Simulation summary

Formula & Space group & Functional & Result \\
\hline
TiMn$_{3}$S$_{6}$ & R3, #146 & r²SCAN & nearest-neighbour bond length d(Ti–S) 2.40 angstrom; nearest-neighbour bond length d(Mn–S) 2.41 angstrom \\
CrP2O7 & C2 & r²SCAN+U & formation energy per atom -2.27 eV atom⁻¹ \\